DFT results

formula & symmetry & functional & result \\
\hline
Ca2P2Se6 & P21/c & r²SCAN & hole effective mass m$_h$* at 6° from the (001) normal 1.1 m0; valence-band hole effective mass at an angle of 6° to a 2.4 m0; b-axis hole effective mass 3.3 m0 \\
C$_{13}$H$_{10}$O$_3$ & P$\bar{1}$ & r²SCAN+rVV10 & hole mass 4° off [01$\bar{1}$] 3.0 m0; hole mass 15° off [1$\bar{1}$$\bar{1}$] 47 m0 \\
CaBe2P2 & P-3m1 & r²SCAN & hole eff. mass (ab plane) 0.29 m0; effective mass of holes in the c direction 0.63 m0 \\
lutetium titanium oxide Lu$_2$TiO$_5$ & Pnma & r²SCAN & b-axis hole effective mass 1.5 m0; effective mass of holes in the c direction 1.6 m0; effective mass of holes in the a direction 26 m0 \\
Nd2NF3 & C2/m & r²SCAN & b-axis hole effective mass 0.77 m0; effective mass of holes in the c direction 12 m0 \\
K$_2$SeS$_2$ & Cmc2$_1$ & r²SCAN+rVV10 & effective mass of holes in the c direction 2.0 m0; b-axis hole effective mass 3.0 m0; effective mass of holes in the a direction 3.8 m0 \\
Cs$_2$TlIF$_2$ & P4/mmm & r²SCAN+rVV10 & hole eff. mass (ab plane) 0.45 m0; effective mass of holes in the c direction 0.46 m0 \\
cadmium rhodium fluoride CdRhF$_6$ & R$\bar{3}$ & r²SCAN & hole eff. mass (ab plane) 8.3 m0; effective mass of holes in the c direction 13 m0 \\
rubidium lead niobium oxide Rb$_2$PbNb$_2$O$_7$ & Imm2 & r²SCAN & effective mass of holes in the c direction 1.2 m0; effective mass of holes in the a direction 1.3 m0 \\
tin niobium oxide SnNb$_2$O$_6$ & R3 & r²SCAN & effective mass of holes in the c direction 1.2 m0 \\
sodium gallium uranium chloride NaGaUCl$_6$ & P$\bar{3}$1c & r²SCAN+U & hole eff. mass (ab plane) 1.8 m0; effective mass of holes in the c direction 16 m0 \\
ScOCl & Pmmn & r²SCAN+rVV10 & b-axis hole effective mass 1.4 m0; effective mass of holes in the a direction 1.5 m0; effective mass of holes in the c direction 6.8 m0 \\
Sr$_2$YFe$_2$GaO$_7$ & Cc & r²SCAN+U & b-axis hole effective mass 4.2 m0; effective mass of holes in the c direction 4.4 m0 \\
Tl$_3$CmS$_3$ & P2$_1$/m & r²SCAN+rVV10 & effective mass of holes in the a direction 0.32 m0; b-axis hole effective mass 0.45 m0 \\
CuNpCl5 & #15 & r²SCAN+rVV10 & valence-band hole effective mass at an angle of 19° to a 5.1 m0; b-axis hole effective mass 7.2 m0; hole effective mass m$_h$* at 19° from the (001) normal 14 m0 \\
lithium gallium iodide LiGaI$_3$ & P2$_1$/m & r²SCAN+rVV10 & hole mass 12° off [10$\bar{1}$] 1.6 m0; hole mass 21° off [101] 3.5 m0; b-axis hole effective mass 4.5 m0 \\
sodium titanium tin chloride Na$_2$TiSnCl$_8$ & P2/m & r²SCAN+rVV10 & b-axis hole effective mass 0.21 m0; effective hole mass m$_h$ parallel to [101] 0.42 m0 \\
MoS$_2$Br$_{12}$ & C2/m & r²SCAN+U+rVV10 & hole effective mass perpendicular to the bc plane 1.4 m0; b-axis hole effective mass 2.2 m0; effective mass of holes in the c direction 3.8 m0 \\
K2ScNpTe4 & P2/m & r²SCAN+rVV10 & b-axis hole effective mass 0.23 m0; hole mass 4° off [101] 7.5 m0 \\
potassium lanthanum chloride K$_2$LaCl$_5$ & Pnma & r²SCAN+rVV10 & effective mass of holes in the a direction 1.4 m0; b-axis hole effective mass 45 m0; effective mass of holes in the c direction 46 m0 \\
Pb3O2(OH)Cl & Pmc21 & r²SCAN+rVV10 & b-axis hole effective mass 1.2 m0; effective mass of holes in the c direction 3.9 m0; effective mass of holes in the a direction 7.2 m0 \\
thallium gold chloride TlAuCl$_4$ & C2/c & r²SCAN+rVV10 & valence-band hole effective mass at an angle of 9° to a 1.2 m0; b-axis hole effective mass 2.8 m0; hole effective mass m$_h$* at 9° from the (001) normal 3.4 m0 \\
cesium copper zirconium fluoride Cs$_2$Cu$_3$ZrF$_{12}$ & R$\bar{3}$m & r²SCAN & hole eff. mass (ab plane) 15 m0; effective mass of holes in the c direction 9.5 m0 \\
Np$_2$O$_2$S & P$\bar{3}$m1 & r²SCAN & hole eff. mass (ab plane) 7.0 m0; effective mass of holes in the c direction 12 m0 \\